DFT results

With r2SCAN+rVV10, we obtain for K2GeBr4 (Fdd2) a distance to the convex hull of 41 meV/atom, a cohesive energy (E<sub>coh</sub>) of 3.05 eV atom⁻¹ and a density ρ of 3.32 g/cc. With r²SCAN, we obtain for the Ir<sub>4</sub>Ge<sub>5</sub> (100) surface (P-4c2, tetragonal) (Ge-terminated, with Ge and Ge beneath, from the bulk band edges) a surface IP of 4.65 eV. Calculations on Y2Ir3Cu (R-3m) with r²SCAN yield a partial DOS of Y 4d states at E<sub>F</sub> per eV and Y atom of 0.46, a partial DOS of Ir 5d states at E<sub>F</sub> per eV and Ir atom of 0.77 and a partial DOS of Cu 3d states at E<sub>F</sub> per eV and Cu atom of 0.28. With r²SCAN, we obtain for V<sub>5</sub>Mo<sub>4</sub>Pd (P4/mmm, tetragonal) a magnetisation μ<sub>0M</sub> of 0.13 T and a Fermi-level spin polarization of 27 %. Calculations on Ba<sub>5</sub>PdN (C2/c, monoclinic) with r²SCAN yield an atomic volume of 51.8 Å3/atom. With HSE06 + SOC, we obtain for hole-type charge carriers in lanthanum borate (Pnma, orthorhombic) a thermoelectric power at 600 K and a carrier density of 1e+18 cm⁻³ of 766 μV/K, a thermoelectric power at 600 K and a carrier density of 1e+19 cm⁻³ of 568 μV/K, a thermoelectric power at 600 K and a carrier density of 1e+20 cm⁻³ of 369 μV/K and a thermoelectric power at 600 K and a carrier density of 1e+21 cm⁻³ of 170 μV/K. With MACE-MPA-0 (machine-learned potential), we obtain for NiAs-type RhBi a min. optical phonon freq. at Γ (imag. as negative) of 87.28 cm-1. With r²SCAN, we obtain for Y<sub>3</sub>Pd<sub>5</sub> (Cmcm, orthorhombic) a bare plasma frequency ω<sub>pl</sub> of 3.40 eV, a Fermi-surface rms average of v<sub>F</sub> of 5.09 ×10⁵ m/s, an interconnect figure of merit ρλ of 22.9 ×10⁻¹⁶ Ω m², a plasma frequency along the direction where it is lowest of 3.00 eV, an ω<sub>p</sub>,max of 3.80 eV and a resistivity–mean free path product along the best axis of 18.9 ×10⁻¹⁶ Ω m².